First-principles data

LuFCl2 in C2/c | PBEsol | unit cell volume: 305.2 Å³ | number of formula units Z: 4